DFT results

CaAl2C2 (space group P-3m1); HSE06 + SOC; undoped Seebeck coefficient at 900 K in the density-of-states scattering model -707 μV/K
YSc5N6 (space group C2/m); r2SCAN + SOC (remark: The undoped crystal's own electrons and holes change the coefficient by 10 μV/K or more up to 10¹⁹ per cm³ at 600 K and up to 10²⁰ at 900 K, and the second set's often at heavier doping and lower temperature too. Those values, of which some even have their sign reversed, hang on the gap, and on giving electrons and holes the same relaxation time. r2SCAN usually makes a gap too narrow. HSE06 gives these bands a gap of 0.94 eV); undoped Seebeck coefficient at 300 K in the density-of-states scattering model -352 μV/K; undoped Seebeck coefficient at 600 K in the density-of-states scattering model -216 μV/K; undoped Seebeck coefficient at 900 K in the density-of-states scattering model -165 μV/K
SrCu4Sn2 (space group I4/mcm); r2SCAN + SOC (remark: The undoped crystal's own electrons and holes change the coefficient by 10 μV/K or more up to 10²¹ per cm³ at 300 K, up to 10²¹ at 600 K and up to 10²¹ at 900 K, and the second set's often at heavier doping and lower temperature too. Those values, of which some even have their sign reversed, hang on the overlap, and on giving electrons and holes the same relaxation time. r2SCAN can close a real gap); undoped Seebeck coefficient at 300 K in the density-of-states scattering model -10 μV/K; undoped Seebeck coefficient at 600 K in the density-of-states scattering model -15 μV/K; undoped Seebeck coefficient at 900 K in the density-of-states scattering model -19 μV/K
Ag2SiP2 (space group I-42d); r2SCAN + SOC (remark: The undoped crystal's own electrons and holes change the coefficient by 10 μV/K or more up to 10¹⁸ per cm³ at 600 K and up to 10¹⁹ at 900 K, and the second set's often at heavier doping and lower temperature too. Those values, of which some even have their sign reversed, hang on the gap, and on giving electrons and holes the same relaxation time. r2SCAN usually makes a gap too narrow. HSE06 gives these bands a gap of 0.62 eV); undoped Seebeck coefficient at 300 K in the density-of-states scattering model -27 μV/K; undoped Seebeck coefficient at 600 K in the density-of-states scattering model -84 μV/K; undoped Seebeck coefficient at 900 K in the density-of-states scattering model -114 μV/K
Re2SbO6 (space group C2/c); r2SCAN + SOC (remark: The undoped crystal's own electrons and holes change the coefficient by 10 μV/K or more up to 10²¹ per cm³ at 300 K, up to 10²¹ at 600 K and up to 10²¹ at 900 K, and the second set's often at heavier doping and lower temperature too. Those values, of which some even have their sign reversed, hang on the overlap, and on giving electrons and holes the same relaxation time. r2SCAN can close a real gap. HSE06 gives these bands no gap); undoped Seebeck coefficient at 300 K in the density-of-states scattering model 3 μV/K; undoped Seebeck coefficient at 600 K in the density-of-states scattering model 6 μV/K; undoped Seebeck coefficient at 900 K in the density-of-states scattering model 12 μV/K